Simulation summary

| formula | space group | system | theory | remark | result |
|---|---|---|---|---|---|
| Ba₃Y₂WO₉ | P3̄m1 | hole carriers | r²SCAN + SOC | - | absolute Seebeck coefficient S(T = 300 K) at doping level N = 1e+18 cm⁻³ 636 μV/K; absolute Seebeck coefficient S(T = 300 K) at doping level N = 1e+19 cm⁻³ 440 μV/K; absolute Seebeck coefficient S(T = 300 K) at doping level N = 1e+20 cm⁻³ 261 μV/K; absolute Seebeck coefficient S(T = 300 K) at doping level N = 1e+21 cm⁻³ 147 μV/K |
| Sn₂P₂S₆ | R3̄ | hole carriers | HSE06 + SOC | - | absolute Seebeck coefficient S(T = 300 K) at doping level N = 1e+18 cm⁻³ 619 μV/K; absolute Seebeck coefficient S(T = 300 K) at doping level N = 1e+19 cm⁻³ 421 μV/K; absolute Seebeck coefficient S(T = 300 K) at doping level N = 1e+20 cm⁻³ 227 μV/K; absolute Seebeck coefficient S(T = 300 K) at doping level N = 1e+21 cm⁻³ 65 μV/K |
| Al₂SiS | I4̄2d | hole carriers | r²SCAN + SOC | - | absolute Seebeck coefficient S(T = 300 K) at doping level N = 1e+18 cm⁻³ 603 μV/K; absolute Seebeck coefficient S(T = 300 K) at doping level N = 1e+19 cm⁻³ 406 μV/K; absolute Seebeck coefficient S(T = 300 K) at doping level N = 1e+20 cm⁻³ 224 μV/K; absolute Seebeck coefficient S(T = 300 K) at doping level N = 1e+21 cm⁻³ 112 μV/K |
| AgAlS₂ | R3̄m | hole carriers | r²SCAN + SOC | - | absolute Seebeck coefficient S(T = 300 K) at doping level N = 1e+18 cm⁻³ 631 μV/K; absolute Seebeck coefficient S(T = 300 K) at doping level N = 1e+19 cm⁻³ 433 μV/K; absolute Seebeck coefficient S(T = 300 K) at doping level N = 1e+20 cm⁻³ 240 μV/K; absolute Seebeck coefficient S(T = 300 K) at doping level N = 1e+21 cm⁻³ 77 μV/K |
| half-Heusler ScPtSb | - | electron carriers | HSE06 + SOC | - | absolute Seebeck coefficient S(T = 300 K) at doping level N = 1e+18 cm⁻³ -628 μV/K; absolute Seebeck coefficient S(T = 300 K) at doping level N = 1e+19 cm⁻³ -430 μV/K; absolute Seebeck coefficient S(T = 300 K) at doping level N = 1e+20 cm⁻³ -235 μV/K; absolute Seebeck coefficient S(T = 300 K) at doping level N = 1e+21 cm⁻³ -75 μV/K |
| BaGe₂F₆ | C2/c | electron carriers | HSE06 + SOC | - | absolute Seebeck coefficient S(T = 300 K) at doping level N = 1e+18 cm⁻³ -700 μV/K; absolute Seebeck coefficient S(T = 300 K) at doping level N = 1e+19 cm⁻³ -502 μV/K; absolute Seebeck coefficient S(T = 300 K) at doping level N = 1e+20 cm⁻³ -306 μV/K; absolute Seebeck coefficient S(T = 300 K) at doping level N = 1e+21 cm⁻³ -119 μV/K |
| byströmite (MgSb₂O₆) | - | electron carriers | r²SCAN + SOC | - | absolute Seebeck coefficient S(T = 300 K) at doping level N = 1e+18 cm⁻³ -342 μV/K; absolute Seebeck coefficient S(T = 300 K) at doping level N = 1e+19 cm⁻³ -159 μV/K; absolute Seebeck coefficient S(T = 300 K) at doping level N = 1e+20 cm⁻³ -44 μV/K |
| K3Cu3P2 | R-3m | holes | r²SCAN + SOC | The undoped crystal's own electrons and holes change the coefficient by 10 μV/K or more up to 10¹⁸ per cm³ at 900 K, and the second set's often at heavier doping and lower temperature too. Those values hang on the gap, and on giving electrons and holes the same relaxation time. r2SCAN usually makes a gap too narrow. HSE06 gives these bands a gap of 2.08 eV | absolute Seebeck coefficient S(T = 300 K) at doping level N = 1e+18 cm⁻³ 618 μV/K; absolute Seebeck coefficient S(T = 300 K) at doping level N = 1e+19 cm⁻³ 421 μV/K; absolute Seebeck coefficient S(T = 300 K) at doping level N = 1e+20 cm⁻³ 236 μV/K; absolute Seebeck coefficient S(T = 300 K) at doping level N = 1e+21 cm⁻³ 108 μV/K |
| RbBF₄ | Pnma | electron carriers | r²SCAN + SOC | - | absolute Seebeck coefficient S(T = 300 K) at doping level N = 1e+18 cm⁻³ -422 μV/K; absolute Seebeck coefficient S(T = 300 K) at doping level N = 1e+19 cm⁻³ -230 μV/K; absolute Seebeck coefficient S(T = 300 K) at doping level N = 1e+20 cm⁻³ -77 μV/K |
| benitoite-type BaSi₄O₉ | - | electron carriers | r²SCAN + SOC | - | absolute Seebeck coefficient S(T = 300 K) at doping level N = 1e+18 cm⁻³ -434 μV/K; absolute Seebeck coefficient S(T = 300 K) at doping level N = 1e+19 cm⁻³ -242 μV/K; absolute Seebeck coefficient S(T = 300 K) at doping level N = 1e+20 cm⁻³ -87 μV/K; absolute Seebeck coefficient S(T = 300 K) at doping level N = 1e+21 cm⁻³ -31 μV/K |
| CuGaS₂ | Pmn2₁ | hole carriers | r²SCAN + SOC | The undoped crystal's own electrons and holes change the coefficient by 10 μV/K or more up to 10¹⁹ per cm³ at 300 K, up to 10²⁰ at 600 K and up to 10²⁰ at 900 K, and the second set's often at heavier doping and lower temperature too. Those values, of which some even have their sign reversed, hang on the gap, and on giving electrons and holes the same relaxation time. r2SCAN can close a real gap. HSE06 gives these bands a gap of 0.73 eV | absolute Seebeck coefficient S(T = 300 K) at doping level N = 1e+18 cm⁻³ -23 μV/K; absolute Seebeck coefficient S(T = 300 K) at doping level N = 1e+19 cm⁻³ 117 μV/K; absolute Seebeck coefficient S(T = 300 K) at doping level N = 1e+20 cm⁻³ 136 μV/K; absolute Seebeck coefficient S(T = 300 K) at doping level N = 1e+21 cm⁻³ 20 μV/K |
| Cs₂NaTbCl₆ | Fm3̄m | hole carriers | r²SCAN + SOC | - | absolute Seebeck coefficient S(T = 300 K) at doping level N = 1e+18 cm⁻³ 737 μV/K; absolute Seebeck coefficient S(T = 300 K) at doping level N = 1e+19 cm⁻³ 539 μV/K; absolute Seebeck coefficient S(T = 300 K) at doping level N = 1e+20 cm⁻³ 342 μV/K; absolute Seebeck coefficient S(T = 300 K) at doping level N = 1e+21 cm⁻³ 150 μV/K |
| SrSn4Te5 | Immm | electrons | r²SCAN + SOC | The undoped crystal's own electrons and holes change the coefficient by 10 μV/K or more up to 10¹⁸ per cm³ at 600 K and up to 10¹⁹ at 900 K, and the second set's often at heavier doping and lower temperature too. Those values hang on the gap, and on giving electrons and holes the same relaxation time. r2SCAN usually makes a gap too narrow. HSE06 gives these bands a gap of 0.48 eV | absolute Seebeck coefficient S(T = 300 K) at doping level N = 1e+18 cm⁻³ -335 μV/K; absolute Seebeck coefficient S(T = 300 K) at doping level N = 1e+19 cm⁻³ -189 μV/K; absolute Seebeck coefficient S(T = 300 K) at doping level N = 1e+20 cm⁻³ -96 μV/K; absolute Seebeck coefficient S(T = 300 K) at doping level N = 1e+21 cm⁻³ -41 μV/K |
| BaSrPdO₃ | C2/m | electron carriers | r²SCAN + SOC | The undoped crystal's own electrons and holes change the coefficient by 10 μV/K or more up to 10¹⁹ per cm³ at 600 K and up to 10¹⁹ at 900 K, and the second set's often at heavier doping and lower temperature too. Those values hang on the gap, and on giving electrons and holes the same relaxation time. r2SCAN usually makes a gap too narrow. HSE06 gives these bands a gap of 2.01 eV | absolute Seebeck coefficient S(T = 300 K) at doping level N = 1e+18 cm⁻³ -595 μV/K; absolute Seebeck coefficient S(T = 300 K) at doping level N = 1e+19 cm⁻³ -398 μV/K; absolute Seebeck coefficient S(T = 300 K) at doping level N = 1e+20 cm⁻³ -209 μV/K; absolute Seebeck coefficient S(T = 300 K) at doping level N = 1e+21 cm⁻³ -43 μV/K |